First-principles data

According to r2SCAN+rVV10, C$_{14}$H$_{18}$Cl$_2$N$_2$Pd (P$\bar{1}$) has a CBM effective mass of 12.00 mₑ. At the r2SCAN level, cesium platinide (Cs$_2$Pt) (P6$_3$/mmc) shows a CBM effective mass of 0.54 mₑ. At the r2SCAN level, Sr4SeTeS2 (Cmmm) (remark: doubtful) shows a CBM effective mass of 0.38 mₑ. At the PBEsol+SOC level, LiZn$_2$GaO$_4$ (I$\bar{4}$2m) shows a CBM effective mass of 0.27 mₑ. At the HSE06 with spin-orbit coupling where it matters level, Bi$_3$B$_5$O$_{12}$ (Pnma) shows a CBM effective mass of 2.48 mₑ. At the r2SCAN level, Cd$_2$ZrO$_4$ (Pbam) shows a CBM effective mass of 0.29 mₑ. According to r2SCAN, Be$_2$Si$_2$PAs$_3$ (C2) has a CBM effective mass of 0.39 mₑ. At the PBEsol level, Fr2In2I3Br (Pm) shows a CBM effective mass of 0.41 mₑ.